DFT results

NaLaGa4S8 (Fddd); r2SCAN; B/G ratio 1.62; longitudinal elastic wave velocity (v$_{l}$) 4.49 km/s; transverse acoustic velocity 2.62 km/s; Debye-averaged speed of sound 2.90 km/s; Debye temperature (Θ$_{D}$) 305 K; minimum lattice thermal conductivity 0.67 W m⁻¹ K⁻¹
Sc2CoIr (Fm-3m); r2SCAN (remark: metallic, and in good metals electrons carry most of the heat); B/G ratio 1.94; longitudinal elastic wave velocity (v$_{l}$) 5.17 km/s; transverse acoustic velocity 2.86 km/s; Debye-averaged speed of sound 3.18 km/s; Debye temperature (Θ$_{D}$) 375 K; minimum lattice thermal conductivity 0.95 W m⁻¹ K⁻¹
In2 La1 Pt4 Y1 (P$\bar{6}$m2, #187); r2SCAN (remark: metallic, and in good metals electrons carry most of the heat); B/G ratio 3.04; longitudinal elastic wave velocity (v$_{l}$) 3.77 km/s; transverse acoustic velocity 1.80 km/s; Debye-averaged speed of sound 2.02 km/s; Debye temperature (Θ$_{D}$) 218 K; minimum lattice thermal conductivity 0.54 W m⁻¹ K⁻¹
YAlTiO5 (Pbam); r2SCAN; B/G ratio 2.04; longitudinal elastic wave velocity (v$_{l}$) 8.21 km/s; transverse acoustic velocity 4.47 km/s; Debye-averaged speed of sound 4.99 km/s; Debye temperature (Θ$_{D}$) 669 K; minimum lattice thermal conductivity 1.9 W m⁻¹ K⁻¹
LaCu4Si3 (P4/mmm); r2SCAN (remark: metallic, and in good metals electrons carry most of the heat); B/G ratio 1.98; longitudinal elastic wave velocity (v$_{l}$) 5.59 km/s; transverse acoustic velocity 3.07 km/s; Debye-averaged speed of sound 3.42 km/s; Debye temperature (Θ$_{D}$) 406 K; minimum lattice thermal conductivity 1.0 W m⁻¹ K⁻¹
FePd6Cu5 (Cmmm); r2SCAN (remark: metallic, and in good metals electrons carry most of the heat); B/G ratio 3.37; longitudinal elastic wave velocity (v$_{l}$) 4.82 km/s; transverse acoustic velocity 2.22 km/s; Debye-averaged speed of sound 2.51 km/s; Debye temperature (Θ$_{D}$) 315 K; minimum lattice thermal conductivity 0.92 W m⁻¹ K⁻¹
As4 Se7 Sn1 (P$\bar{3}$m1, #164); r²SCAN+rVV10; B/G ratio 1.58; longitudinal elastic wave velocity (v$_{l}$) 3.65 km/s; transverse acoustic velocity 2.14 km/s; Debye-averaged speed of sound 2.37 km/s; Debye temperature (Θ$_{D}$) 246 K; minimum lattice thermal conductivity 0.54 W m⁻¹ K⁻¹
Al3 In1 P4 (P$\bar{4}$3m, #215); r2SCAN; B/G ratio 1.83; longitudinal elastic wave velocity (v$_{l}$) 6.92 km/s; transverse acoustic velocity 3.89 km/s; Debye-averaged speed of sound 4.33 km/s; Debye temperature (Θ$_{D}$) 462 K; minimum lattice thermal conductivity 1.1 W m⁻¹ K⁻¹
CoAl4 (Cmmm); r2SCAN (remark: metallic, and in good metals electrons carry most of the heat); B/G ratio 1.58; longitudinal elastic wave velocity (v$_{l}$) 7.67 km/s; transverse acoustic velocity 4.49 km/s; Debye-averaged speed of sound 4.98 km/s; Debye temperature (Θ$_{D}$) 602 K; minimum lattice thermal conductivity 1.5 W m⁻¹ K⁻¹
Ge1 Se4 Sn1 Sr2 (P2/m, #10); r²SCAN+rVV10; B/G ratio 1.70; longitudinal elastic wave velocity (v$_{l}$) 4.27 km/s; transverse acoustic velocity 2.45 km/s; Debye-averaged speed of sound 2.72 km/s; Debye temperature (Θ$_{D}$) 267 K; minimum lattice thermal conductivity 0.56 W m⁻¹ K⁻¹
Al4 In1 Sb5 (Imm2, #44); r²SCAN+rVV10; B/G ratio 1.82; longitudinal elastic wave velocity (v$_{l}$) 4.55 km/s; transverse acoustic velocity 2.56 km/s; Debye-averaged speed of sound 2.85 km/s; Debye temperature (Θ$_{D}$) 273 K; minimum lattice thermal conductivity 0.56 W m⁻¹ K⁻¹
As1 Ga3 S3 (Cm, #8); r2SCAN; B/G ratio 1.60; longitudinal elastic wave velocity (v$_{l}$) 4.55 km/s; transverse acoustic velocity 2.65 km/s; Debye-averaged speed of sound 2.94 km/s; Debye temperature (Θ$_{D}$) 310 K; minimum lattice thermal conductivity 0.69 W m⁻¹ K⁻¹
Ag1 Au4 Mg2 Sr1 (R$\bar{3}$m, #166); r2SCAN (remark: metallic, and in good metals electrons carry most of the heat); B/G ratio 3.46; longitudinal elastic wave velocity (v$_{l}$) 2.94 km/s; transverse acoustic velocity 1.34 km/s; Debye-averaged speed of sound 1.51 km/s; Debye temperature (Θ$_{D}$) 162 K; minimum lattice thermal conductivity 0.41 W m⁻¹ K⁻¹
Cu1 Mn1 Pt6 (Fm$\bar{3}$m, #225); r2SCAN (remark: metallic, and in good metals electrons carry most of the heat); B/G ratio 2.82; longitudinal elastic wave velocity (v$_{l}$) 4.35 km/s; transverse acoustic velocity 2.13 km/s; Debye-averaged speed of sound 2.39 km/s; Debye temperature (Θ$_{D}$) 291 K; minimum lattice thermal conductivity 0.80 W m⁻¹ K⁻¹
C$_{7}$H$_{5}$MgNO$_{5}$ (P2$_{1}$/c, #14); r²SCAN+rVV10; B/G ratio 2.20; longitudinal elastic wave velocity (v$_{l}$) 5.36 km/s; transverse acoustic velocity 2.85 km/s; Debye-averaged speed of sound 3.19 km/s; Debye temperature (Θ$_{D}$) 446 K; minimum lattice thermal conductivity 1.4 W m⁻¹ K⁻¹
Ag1 Ca2 Pd1 (P2$_{1}$/m, #11); r2SCAN (remark: metallic, and in good metals electrons carry most of the heat); B/G ratio 2.31; longitudinal elastic wave velocity (v$_{l}$) 3.84 km/s; transverse acoustic velocity 2.01 km/s; Debye-averaged speed of sound 2.25 km/s; Debye temperature (Θ$_{D}$) 229 K; minimum lattice thermal conductivity 0.51 W m⁻¹ K⁻¹
Bi1 In1 Sn2 (I$\bar{4}$2d, #122); r²SCAN+rVV10 (remark: metallic, and in good metals electrons carry most of the heat); B/G ratio 2.43; longitudinal elastic wave velocity (v$_{l}$) 3.11 km/s; transverse acoustic velocity 1.60 km/s; Debye-averaged speed of sound 1.79 km/s; Debye temperature (Θ$_{D}$) 160 K; minimum lattice thermal conductivity 0.32 W m⁻¹ K⁻¹
F5 Fe1 Mg1 (P2$_{1}$/c, #14); r²SCAN+U; B/G ratio 1.60; longitudinal elastic wave velocity (v$_{l}$) 5.86 km/s; transverse acoustic velocity 3.42 km/s; Debye-averaged speed of sound 3.80 km/s; Debye temperature (Θ$_{D}$) 491 K; minimum lattice thermal conductivity 1.3 W m⁻¹ K⁻¹
Ba1 Ca1 Te2 (R$\bar{3}$m, #166); r²SCAN+rVV10; B/G ratio 1.69; longitudinal elastic wave velocity (v$_{l}$) 3.69 km/s; transverse acoustic velocity 2.12 km/s; Debye-averaged speed of sound 2.36 km/s; Debye temperature (Θ$_{D}$) 210 K; minimum lattice thermal conductivity 0.40 W m⁻¹ K⁻¹
LaPtCu (P63/mmc); r2SCAN (remark: metallic, and in good metals electrons carry most of the heat); B/G ratio 5.42; longitudinal elastic wave velocity (v$_{l}$) 3.42 km/s; transverse acoustic velocity 1.31 km/s; Debye-averaged speed of sound 1.49 km/s; Debye temperature (Θ$_{D}$) 159 K; minimum lattice thermal conductivity 0.43 W m⁻¹ K⁻¹
Ag1 In12 Sr4 (Im$\bar{3}$m, #229); r2SCAN (remark: metallic, and in good metals electrons carry most of the heat); B/G ratio 1.93; longitudinal elastic wave velocity (v$_{l}$) 3.24 km/s; transverse acoustic velocity 1.79 km/s; Debye-averaged speed of sound 2.00 km/s; Debye temperature (Θ$_{D}$) 197 K; minimum lattice thermal conductivity 0.42 W m⁻¹ K⁻¹
Bi1 Ca1 In1 (Cmcm, #63); r²SCAN+rVV10 (remark: metallic, and in good metals electrons carry most of the heat); B/G ratio 1.70; longitudinal elastic wave velocity (v$_{l}$) 3.36 km/s; transverse acoustic velocity 1.93 km/s; Debye-averaged speed of sound 2.15 km/s; Debye temperature (Θ$_{D}$) 201 K; minimum lattice thermal conductivity 0.40 W m⁻¹ K⁻¹
Ho2 Mg1 Se4 (Fd$\bar{3}$m, #227); r²SCAN+rVV10; B/G ratio 2.80; longitudinal elastic wave velocity (v$_{l}$) 3.90 km/s; transverse acoustic velocity 1.92 km/s; Debye-averaged speed of sound 2.15 km/s; Debye temperature (Θ$_{D}$) 213 K; minimum lattice thermal conductivity 0.47 W m⁻¹ K⁻¹
WNi6Pd (P4/mmm); r2SCAN (remark: metallic, and in good metals electrons carry most of the heat); B/G ratio 2.31; longitudinal elastic wave velocity (v$_{l}$) 5.60 km/s; transverse acoustic velocity 2.93 km/s; Debye-averaged speed of sound 3.28 km/s; Debye temperature (Θ$_{D}$) 431 K; minimum lattice thermal conductivity 1.2 W m⁻¹ K⁻¹
Eu1 P1 S4 Tl1 (Pnma, #62); r²SCAN+rVV10; B/G ratio 2.45; longitudinal elastic wave velocity (v$_{l}$) 3.01 km/s; transverse acoustic velocity 1.55 km/s; Debye-averaged speed of sound 1.74 km/s; Debye temperature (Θ$_{D}$) 178 K; minimum lattice thermal conductivity 0.40 W m⁻¹ K⁻¹
As1 Bi1 Hg1 (R3m, #160); r²SCAN+rVV10 (remark: metallic, and in good metals electrons carry most of the heat); B/G ratio 2.04; longitudinal elastic wave velocity (v$_{l}$) 1.95 km/s; transverse acoustic velocity 1.06 km/s; Debye-averaged speed of sound 1.19 km/s; Debye temperature (Θ$_{D}$) 114 K; minimum lattice thermal conductivity 0.24 W m⁻¹ K⁻¹
H13 Li1 Mg4 Os2 (P6$_{3}$/mmc, #194); r2SCAN; B/G ratio 1.44; longitudinal elastic wave velocity (v$_{l}$) 5.29 km/s; transverse acoustic velocity 3.18 km/s; Debye-averaged speed of sound 3.52 km/s; Debye temperature (Θ$_{D}$) 508 K; minimum lattice thermal conductivity 1.5 W m⁻¹ K⁻¹
In1 Ir1 Sm1 (P$\bar{6}$2m, #189); r2SCAN (remark: metallic, and in good metals electrons carry most of the heat); B/G ratio 3.07; longitudinal elastic wave velocity (v$_{l}$) 3.78 km/s; transverse acoustic velocity 1.80 km/s; Debye-averaged speed of sound 2.03 km/s; Debye temperature (Θ$_{D}$) 216 K; minimum lattice thermal conductivity 0.52 W m⁻¹ K⁻¹
Hg1 Mg3 O4 (Cmmm, #65); r2SCAN; B/G ratio 2.41; longitudinal elastic wave velocity (v$_{l}$) 6.05 km/s; transverse acoustic velocity 3.13 km/s; Debye-averaged speed of sound 3.50 km/s; Debye temperature (Θ$_{D}$) 472 K; minimum lattice thermal conductivity 1.4 W m⁻¹ K⁻¹
F6 Ge1 Mn1 (P2$_{1}$/c, #14); r²SCAN+U; B/G ratio 0.98; longitudinal elastic wave velocity (v$_{l}$) 3.94 km/s; transverse acoustic velocity 2.59 km/s; Debye-averaged speed of sound 2.84 km/s; Debye temperature (Θ$_{D}$) 358 K; minimum lattice thermal conductivity 0.91 W m⁻¹ K⁻¹
Pt2Cu2ZnGa2 (C2/m); r2SCAN (remark: metallic, and in good metals electrons carry most of the heat); B/G ratio 3.18; longitudinal elastic wave velocity (v$_{l}$) 4.26 km/s; transverse acoustic velocity 2.01 km/s; Debye-averaged speed of sound 2.26 km/s; Debye temperature (Θ$_{D}$) 280 K; minimum lattice thermal conductivity 0.80 W m⁻¹ K⁻¹
ScRu2Al (P4/mmm); r2SCAN (remark: metallic, and in good metals electrons carry most of the heat); B/G ratio 2.30; longitudinal elastic wave velocity (v$_{l}$) 6.10 km/s; transverse acoustic velocity 3.20 km/s; Debye-averaged speed of sound 3.58 km/s; Debye temperature (Θ$_{D}$) 435 K; minimum lattice thermal conductivity 1.2 W m⁻¹ K⁻¹